We ran r2SCAN on Au7In2SnBi2 (C2/m) and found that its Au 5d partial density of states at the Fermi level per eV per Au atom is 0.11, its In 5s partial density of states at the Fermi level per eV per In atom is 0.092, its In 5p partial density of states at the Fermi level per eV per In atom is 0.40, its Sn 5s partial density of states at the Fermi level per eV per Sn atom is 0.11, its Sn 5p partial density of states at the Fermi level per eV per Sn atom is 0.57 and its Bi 6s partial density of states at the Fermi level per eV per Bi atom is 0.017.
We ran r2SCAN on tetragonal LaCu2 (I41/amd) and found that its La 5d partial density of states at the Fermi level per eV per La atom is 0.99, its La 4f partial density of states at the Fermi level per eV per La atom is 0.11 and its Cu 3d partial density of states at the Fermi level per eV per Cu atom is 0.075.
When rhombohedral AgSbSe2 (silver antimony selenide) (R-3m) is calculated with r2SCAN, the Ag 4d partial density of states at the Fermi level per eV per Ag atom is 0.004, the Sb 5s partial density of states at the Fermi level per eV per Sb atom is 0.004, the Sb 5p partial density of states at the Fermi level per eV per Sb atom is 0.003 and the Se 4p partial density of states at the Fermi level per eV per Se atom is 0.011.
When Pd2Ag3Au4 (C2/m) is calculated with r2SCAN, the Pd 4d partial density of states at the Fermi level per eV per Pd atom is 0.29, the Ag 4d partial density of states at the Fermi level per eV per Ag atom is 0.052 and the Au 5d partial density of states at the Fermi level per eV per Au atom is 0.074.
When tetragonal Ti5Ru4Rh (P4/mmm) is calculated with r2SCAN, the Ti 3d partial density of states at the Fermi level per eV per Ti atom is 0.43, the Ru 4d partial density of states at the Fermi level per eV per Ru atom is 0.15 and the Rh 4d partial density of states at the Fermi level per eV per Rh atom is 0.62.
We ran r2SCAN on Sc2Ge5 (Pmmn) and found that its Sc 3d partial density of states at the Fermi level per eV per Sc atom is 0.52, its Ge 4s partial density of states at the Fermi level per eV per Ge atom is 0.031 and its Ge 4p partial density of states at the Fermi level per eV per Ge atom is 0.26.
We ran r2SCAN on tetragonal CuAu6Sn (P4/mmm) and found that its Cu 3d partial density of states at the Fermi level per eV per Cu atom is 0.094, its Au 5d partial density of states at the Fermi level per eV per Au atom is 0.11, its Sn 5s partial density of states at the Fermi level per eV per Sn atom is 0.16 and its Sn 5p partial density of states at the Fermi level per eV per Sn atom is 0.54.
When SrCu2Al2 (I4/mmm) is calculated with r2SCAN, the Sr 4d partial density of states at the Fermi level per eV per Sr atom is 0.60, the Cu 3d partial density of states at the Fermi level per eV per Cu atom is 0.11 and the Al 3p partial density of states at the Fermi level per eV per Al atom is 0.58.
We ran r2SCAN on tetragonal TiIr4Al3 (I4/mmm) and found that its Ti 3d partial density of states at the Fermi level per eV per Ti atom is 0.44, its Ir 5d partial density of states at the Fermi level per eV per Ir atom is 0.32 and its Al 3p partial density of states at the Fermi level per eV per Al atom is 0.11.
When tetragonal Rh2ZnGa2 (P4/mbm) is calculated with r2SCAN, the Rh 4d partial density of states at the Fermi level per eV per Rh atom is 0.45, the Zn 3d partial density of states at the Fermi level per eV per Zn atom is 0.009, the Ga 4s partial density of states at the Fermi level per eV per Ga atom is 0.025 and the Ga 4p partial density of states at the Fermi level per eV per Ga atom is 0.27.
When rhombohedral W2CrMn3 (R-3m) is calculated with r2SCAN, the W 5d partial density of states at the Fermi level per eV per W atom is 0.82, the Cr 3d partial density of states at the Fermi level per eV per Cr atom is 0.64 and the Mn 3d partial density of states at the Fermi level per eV per Mn atom is 0.76.
When Rh5Ga4Al (P4/mmm) is calculated with r2SCAN, the Rh 4d partial density of states at the Fermi level per eV per Rh atom is 0.35, the Ga 4s partial density of states at the Fermi level per eV per Ga atom is 0.046, the Ga 4p partial density of states at the Fermi level per eV per Ga atom is 0.13 and the Al 3p partial density of states at the Fermi level per eV per Al atom is 0.12.
We ran r2SCAN on Zr2TiPd3 (Imma) and found that its Zr 4d partial density of states at the Fermi level per eV per Zr atom is 1.10, its Ti 3d partial density of states at the Fermi level per eV per Ti atom is 1.08 and its Pd 4d partial density of states at the Fermi level per eV per Pd atom is 0.25.
We ran r2SCAN on monoclinic Co2NiPd6 (C2/m) and found that its Co 3d partial density of states at the Fermi level per eV per Co atom is 0.96, its Ni 3d partial density of states at the Fermi level per eV per Ni atom is 0.96 and its Pd 4d partial density of states at the Fermi level per eV per Pd atom is 0.50.
When Ca3Pt2Ga4 (C2/m) is calculated with r2SCAN, the Ca 3d partial density of states at the Fermi level per eV per Ca atom is 0.38, the Pt 5d partial density of states at the Fermi level per eV per Pt atom is 0.23, the Ga 4s partial density of states at the Fermi level per eV per Ga atom is 0.046 and the Ga 4p partial density of states at the Fermi level per eV per Ga atom is 0.57.
We ran r2SCAN on tetragonal ordered Ba0.5Ca2.5Zn2 (P4/mmm) and found that its Ba 5d partial density of states at the Fermi level per eV per Ba atom is 1.36, its Ca 3d partial density of states at the Fermi level per eV per Ca atom is 0.61 and its Zn 3d partial density of states at the Fermi level per eV per Zn atom is 0.005.